Calculated properties

Q: What does MS0 give for CdPd5AlGa [I4mm]?
A: The heat of formation is -0.67 eV per atom.

Task: estimate the r²SCAN result for WRu2Co [P4/mmm].
Answer: theoretical density 13.99 g/cm³, mean distance to the closest neighbouring atom 2.648 Å, a-axis lattice constant 3.765 Å, c-axis lattice parameter 3.726 Å and mean distance d_avg of the 12 nearest atoms from the W site 2.653 Å

Q: What does r²SCAN give for a neutral Bi vacancy in BiScO3 [C2/c] (Bi-rich)?
A: The defect formation enthalpy ΔHf is 5.99 eV.

Task: estimate the r²SCAN result for Y6Mg5Sb [Cmmm] (remark: metallic, and in good metals electrons carry most of the heat).
Answer: Pugh ratio (K/G) 1.68, longitudinal speed of sound 4.69 km/s, transverse speed of sound 2.70 km/s, mean sound velocity vm 3.00 km/s, Debye temperature (ΘD) 297 K and minimum lattice thermal conductivity 0.62 W/(m K)

Task: estimate the PET-OMat-S (machine-learned potential) result for Cd2Zn5S5Te2 [R3m].
Answer: G_VRH 22.83 GPa, aggregate Young's modulus Y (VRH) 59.91 GPa, elastic stiffness coefficient c11 83.07 GPa, elastic stiffness coefficient c12 39.42 GPa, elastic stiffness coefficient c13 33.08 GPa and elastic stiffness coefficient c33 102.0 GPa

Q: What does r²SCAN give for GaSnTaO6 [P-31c]?
A: The shear modulus is 105 GPa, the Young's modulus is 272 GPa, the negative ratio of transverse to axial strain is 0.29, the theoretical density is 7.75 g/cm³, the bulk modulus (K) is 214 GPa and the universal anisotropy index A^U is 0.14.

Q: What does r2SCAN shifted to the HSE06 gap give for LiBaBO3 [P2_1/c]?
A: The E_onset (direct absorption, α = 1/μm) is 6.92 eV, the calculated blueshift of the absorption onset from the bandgap is 0.77 eV, the E_onset (direct absorption, α = 10/μm) is 7.52 eV, the direct optical absorption coefficient α at λ = 589 nm is 0.00 per μm and the theoretical maximum power conversion efficiency of a 0.5 μm thick solar cell from direct absorption is 0.0 %.

Task: estimate the r2SCAN+rVV10 result for In3I2Cl [I4/mmm].
Answer: shortest In–Cl bond length 3.11 Å and shortest In–I bond length 3.38 Å

Task: estimate the r2SCAN+rVV10 result for Cu2HgGeTe3S [Cm].
Answer: fraction of incident sunlight absorbed by an opaque specimen 64 %, daylight transmission at 10 nm thickness 46 %, width of the hyperbolic region 0.00 eV and mean imaginary part of the interband dielectric function from 800 to 2500 nm 7.2

Task: estimate the r2SCAN+rVV10 with HSE06 band edges result for the SrO2(001)/Ga2AsP(001) [zincblende (100)] heterointerface.
Answer: Ev(SrO2) - Ev(Ga2AsP) -2.14 eV and Ec(SrO2) - Ec(Ga2AsP) 0.81 eV

Task: estimate the revPBE+D3 result for wurtzite CdSe.
Answer: static εr 10.3
Experiment gives it a static permittivity of 9.7 (low frequency).

Q: What does r2SCAN+U give for SrHgNiF6 [P-31c]?
A: The principal component of the electric field gradient at the strontium site is 0.31 ×10²¹ V/m², the (Vxx − Vyy)/Vzz at the Sr site is 0.00, the Sr NQCC (absolute value) is 2.25 MHz, the position of the highest-frequency peak in the strontium NQR spectrum is 0.375 MHz and the (Vxx − Vyy)/Vzz at the Ni site is 0.00.

Task: estimate the LDA result for BaSrAlTaO6 [F-43m].
Answer: conduction-band effective mass 0.75 m0

Q: What does r²SCAN give for ScRhAu4 [C2/m]?
A: The principal component of the electric field gradient at the scandium site is 0.57 ×10²¹ V/m², the (Vxx − Vyy)/Vzz at the Sc site is 0.91, the Sc NQCC (absolute value) is 3.01 MHz, the position of the highest-frequency peak in the scandium NQR spectrum is 0.588 MHz, the principal component of the electric field gradient at the rhodium site is 9.58 ×10²¹ V/m² and the (Vxx − Vyy)/Vzz at the Rh site is 0.14.

Task: estimate the r²SCAN result for Ba2Pd4Sn3 [Cmce].
Answer: Ba 5p orbital occupancy per atom 5.9, barium 5p band centre (filled states only, Fermi level at zero) -13.55 eV, Pd 4d orbital occupancy per atom 9.4, palladium 4d band centre (filled states only, Fermi level at zero) -2.96 eV, Sn 5s orbital occupancy per atom 1.5 and tin 5s band centre (filled states only, Fermi level at zero) -7.32 eV

Q: What does r2SCAN+U give for K2NaCo(NO2)6 [Fm-3]?
A: The incompressibility is 31 GPa.

Q: What does r²SCAN give for TiIr [Amm2]?
A: The ρλ along the worst axis is 15.1 ×10⁻¹⁶ Ω m².

Task: estimate the r2SCAN shifted to the HSE06 gap result for AgCuS [Fddd].
Answer: calculated blueshift of the absorption onset from the bandgap 0.94 eV, E_onset (direct absorption, α = 10/μm) 2.64 eV, direct optical absorption coefficient α at λ = 589 nm 1.6 per μm and theoretical maximum power conversion efficiency of a 0.5 μm thick solar cell from direct absorption 9.6 %

Task: estimate the r²SCAN result for TaAsO4 [Pnna].
Answer: V/N 13.3 Å3/atom

Q: What does HSE06 give for CsErSe2 [R-3m] (remark: 4f levels left out)?
A: The calculated minimum direct band gap is 3.37 eV.

Task: estimate the HSE06+D3 result for an isolated sheet of H4NBr phase III (thickness of 2 layers).
Answer: energy of cleavage 0.35 J m⁻²

Task: estimate the r2SCAN+DMFT at 600 K with a fixed double counting result for Mn2CuAl3 [C2/m] (double counting: fixed, bands: r2scan, kelvin: 600).
Answer: minimum of the magnetic-ion character at the VBM and at the CBM (DMFT, 0 if gapless or if the gap is set by a wide band) 0.00 %

Q: What does r²SCAN give for GdCuAl2 [Cmmm]?
A: The DOS at the Fermi level is 0.44 per eV per atom.

Task: estimate the r2SCAN+rVV10 result for CdInSnBr5 [C2/c].
Answer: ΔE_hull 89 meV per atom, cohesive energy (E_coh) 2.66 eV per atom, theoretical density 4.41 g/cm³ and formation enthalpy with spin-orbit coupling -0.799 eV per atom

Q: What does PBEsol give for InGa3N3As [P3m1] (at the lattice parameters of InAl3N3As)?
A: The minimum optical phonon frequency ω_min at the Γ point (imaginary modes negative) is 49.40 cm-1.

Task: estimate the PBEsol result for Pt5Ag4 [I4/mmm].
Answer: R at 589 nm 67.60 %, refractive index n (λ = 589 nm) 2.035, extinction coefficient κ (λ = 589 nm) 3.989, refractive index n (λ = 193 nm) 1.416 and extinction coefficient κ (λ = 193 nm) 1.532

Q: What does r²SCAN give for PdAgSn4 [P4/mmm]?
A: The heat of formation is -0.10 eV per atom.

Q: What does HSE06 + SOC give for the interface of ZnxMg1−xS (x = 0.5) with GaAs1−xPx (x = 0.875), coherently strained to (110)-oriented GaAs0.125P0.875?
A: The Ev(Zn0.5Mg0.5S) - Ev(GaAs0.125P0.875) is -1.588 eV, the calculated band gap of Zn0.5Mg0.5S is 3.889 eV and the calculated band gap of GaAs0.125P0.875 is 2.146 eV.

Task: estimate the r2SCAN and r2SCAN+rVV10 result for AlPSe4 [P-42c] (remark: signs depend on the cell's orientation).
Answer: electronic EO coefficient r41^el -3.86 pm/V and electronic EO coefficient r63^el -3.94 pm/V

Task: estimate the HSEsol result for YNiB2 [Amm2] (+1.5% uniaxial strain along [100]) (remark: without LO-TO splitting).
Answer: ω_max(Γ) 1036 cm-1

Task: estimate the BLYP result for cubic perovskite RbMnF3 (remark: of the electrons alone, at long wavelengths).
Answer: optical index n 1.62 and birefringence Δn 0.000
As measured, it has a refractive index of 1.459.

Task: estimate the HSE06 result for LaAg3F12 [R-3c].
Answer: calculated minimum direct band gap 3.61 eV and calculated band gap including spin-orbit coupling 3.54 eV